Calculated properties

Formula & Space group & Functional & Result \\
\hline
Y2Rh6Si & Fm-3m & DFT (r2SCAN) & plasma frequency 4.41 eV; rms Fermi velocity 3.96 ×10⁵ m/s; resistivity times mean free path 10.7 ×10⁻¹⁶ Ω m² \\
Au-In-Ga compound Au$_{5}$InGa & #123 & DFT (r2SCAN) & plasma frequency 7.79 eV; rms Fermi velocity 11.9 ×10⁵ m/s; resistivity times mean free path 9.92 ×10⁻¹⁶ Ω m²; lowest plasma frequency 7.64 eV; highest plasma frequency 7.86 eV; resistivity times mean free path along best axis 9.72 ×10⁻¹⁶ Ω m² \\
NbPd6Sn & P4/mmm & DFT (r2SCAN) & plasma frequency 3.19 eV; rms Fermi velocity 3.44 ×10⁵ m/s; resistivity times mean free path 19.1 ×10⁻¹⁶ Ω m²; lowest plasma frequency 3.12 eV; highest plasma frequency 3.31 eV; resistivity times mean free path along best axis 18.1 ×10⁻¹⁶ Ω m² \\
ordered RuGe$_{0.2}$Si$_{0.8}$ & #123 & DFT (r2SCAN) & plasma frequency 5.53 eV; rms Fermi velocity 10.5 ×10⁵ m/s; resistivity times mean free path 17.6 ×10⁻¹⁶ Ω m²; lowest plasma frequency 5.05 eV; highest plasma frequency 5.75 eV; resistivity times mean free path along best axis 16.5 ×10⁻¹⁶ Ω m² \\
Rb3Na2US6 & C2/m & r²SCAN+rVV10 & plasma frequency 0.79 eV; rms Fermi velocity 0.86 ×10⁵ m/s; resistivity times mean free path 75.2 ×10⁻¹⁶ Ω m²; lowest plasma frequency 0.71 eV; highest plasma frequency 0.90 eV; resistivity times mean free path along best axis 62.2 ×10⁻¹⁶ Ω m² \\
W-Cu-Al compound WCuAl$_{2}$ & #65 & DFT (r2SCAN) & plasma frequency 5.84 eV; rms Fermi velocity 7.20 ×10⁵ m/s; resistivity times mean free path 10.9 ×10⁻¹⁶ Ω m²; lowest plasma frequency 5.58 eV; highest plasma frequency 6.19 eV; resistivity times mean free path along best axis 9.59 ×10⁻¹⁶ Ω m² \\
CaYPdGa & Amm2 & DFT (r2SCAN) & plasma frequency 3.56 eV; rms Fermi velocity 3.47 ×10⁵ m/s; resistivity times mean free path 14.8 ×10⁻¹⁶ Ω m²; lowest plasma frequency 3.17 eV; highest plasma frequency 3.80 eV; resistivity times mean free path along best axis 13.0 ×10⁻¹⁶ Ω m² \\
calcium cobalt carbide (Ca$_{2}$CoC$_{4}$) & #72 & DFT (r2SCAN) & plasma frequency 0.87 eV; rms Fermi velocity 2.06 ×10⁵ m/s; resistivity times mean free path 143 ×10⁻¹⁶ Ω m²; lowest plasma frequency 0.39 eV; highest plasma frequency 1.37 eV; resistivity times mean free path along best axis 60.3 ×10⁻¹⁶ Ω m² \\
Lu-In-Sn compound LuIn$_{2}$Sn & #123 & DFT (r2SCAN) & plasma frequency 7.01 eV; rms Fermi velocity 10.4 ×10⁵ m/s; resistivity times mean free path 11.3 ×10⁻¹⁶ Ω m²; lowest plasma frequency 6.85 eV; highest plasma frequency 7.31 eV; resistivity times mean free path along best axis 10.5 ×10⁻¹⁶ Ω m² \\
ζ-Fe2N-type W$_{2}$C & - & DFT (r2SCAN) & plasma frequency 4.91 eV; rms Fermi velocity 4.99 ×10⁵ m/s; resistivity times mean free path 11.0 ×10⁻¹⁶ Ω m²; lowest plasma frequency 4.25 eV; highest plasma frequency 5.24 eV; resistivity times mean free path along best axis 9.72 ×10⁻¹⁶ Ω m² \\
La-Ni-Zn compound La$_{2}$Ni$_{3}$Zn & #69 & DFT (r2SCAN) & plasma frequency 3.23 eV; rms Fermi velocity 2.93 ×10⁵ m/s; resistivity times mean free path 15.9 ×10⁻¹⁶ Ω m²; lowest plasma frequency 3.12 eV; highest plasma frequency 3.28 eV; resistivity times mean free path along best axis 14.5 ×10⁻¹⁶ Ω m² \\
Zr-V compound Zr$_{2}$V$_{17}$ & #166 & DFT (r2SCAN) & plasma frequency 2.37 eV; rms Fermi velocity 1.90 ×10⁵ m/s; resistivity times mean free path 18.3 ×10⁻¹⁶ Ω m²; lowest plasma frequency 2.28 eV; highest plasma frequency 2.54 eV; resistivity times mean free path along best axis 16.8 ×10⁻¹⁶ Ω m² \\